Simulation summary

Formula, Symmetry, Functional, avg. distance from Zn to its 4 NNs [Å]
CdZn4S2Te3, Cm, r2SCAN, 2.536